First-principles data

| formula | space group | functional | result |
|---|---|---|---|
| ScAgTe2 | P-3m1 | r2SCAN | calculated E_gap 0.48 eV |
| BiCuSe₂ | Pnma | HSE06 + spin-orbit coupling | number density of carriers of each sign without doping at 600 K 1.2e+17 cm^-3; number density of carriers of each sign without doping at 900 K 2.9e+18 cm^-3 |